Calculated properties

With r²SCAN, we obtain for tetragonal Li2BaBe4O6 [No. 130] (calculated at 300 K) a Λ_median of heat-carrying phonons of 32 nm, a median group speed of heat-conducting phonon modes of 2.9 km/s and a median τ of heat-carrying phonons of 10 ps.